r2SCAN run on PdPt2Zn [Cmmm] finished: volume = 14.7 Å³/atom